First-principles data

With HSE06 (on a learned potential's structures, which DFT didn't relax again where its forces were small, with any size correction from that potential's own relaxations, and in HSE06's lattice), we obtain for Al3SiCN3 in #6 an Em (Cu_i, lowest-barrier path, HSE06) of 0.969 eV.